Computed values

Mo$_{3}$W (Fm-3m) / WC (remark: doubtful: it includes the strain energy of another functional's geometry) / ΔE$_{mix}$ vs. Im-3m Mo and Im-3m W: -5.341 meV per atom